{"formula": "Hf3CrAl2C2", "sg": "P3m1", "xc": "DFT-r2SCAN", "spin polarisation near the Fermi level [%]": 12.58, "largest spin moment on one atom [μB]": 2.134}